Simulation summary

formula, symmetry, case, functional, "mean relative phonon linewidth at 300 K (BTE, r2SCAN+U, one element's mass changed) [%]", "coherence fraction κC/κL at 300 K (r2SCAN+U, BTE, one element's mass changed) [%]", "τ_4ph⁻¹/τ_tot⁻¹ of heat-carrying modes (300 K, BTE, r²SCAN+U, modified mass for one element) [%]", phonon MFP at 50% κL accumulation at 300 K from the r2SCAN+U BTE with the atomic mass of one element modified [nm]
Mo2O3, R-3c, "temperature: 300, mass of: O, mass: 48.0", "Boltzmann equation in r2SCAN+U, with O's mass set to 48", 0.51, 1.16, 3.8, 41.7